Calculations on Ba2NiZn (R3m) (double counting: fixed, bands: r2scan, kelvin: 600) with r²SCAN+DMFT at 600 K with a fixed double counting, paramagnetic yield a calculated paramagnetic-phase band gap from dynamical mean-field theory of 0.0 eV, a m*/m_DFT from DMFT of 1.00 and a largest long-lived local moment along one axis in paramagnetic DMFT of 0.00 μ_B. Calculations on ScMnSi (Pnma) (double counting: fixed, kelvin: 600) with r²SCAN+DMFT at 600 K with a fixed double counting, paramagnetic yield a calculated paramagnetic-phase band gap from dynamical mean-field theory of 0.0 eV and a maximum DMFT instantaneous local moment √⟨m_z²⟩ of 2.78 μ_B. With r²SCAN+DMFT at 600 K with a fixed double counting, paramagnetic, we obtain for NbFe2 (P63/mmc) (double counting: fixed, bands: r2scan, kelvin: 600) a calculated paramagnetic-phase band gap from dynamical mean-field theory of 0.0 eV, a largest long-lived local moment along one axis in paramagnetic DMFT of 0.69 μ_B and a maximum DMFT instantaneous local moment √⟨m_z²⟩ of 1.94 μ_B. Calculations on Cr2CN (P63/mmc) (double counting: fixed, bands: r2scan, kelvin: 600) with r²SCAN+DMFT at 600 K with a fixed double counting, paramagnetic yield a calculated paramagnetic-phase band gap from dynamical mean-field theory of 0.0 eV, a largest long-lived local moment along one axis in paramagnetic DMFT of 0.73 μ_B and a maximum DMFT instantaneous local moment √⟨m_z²⟩ of 2.05 μ_B.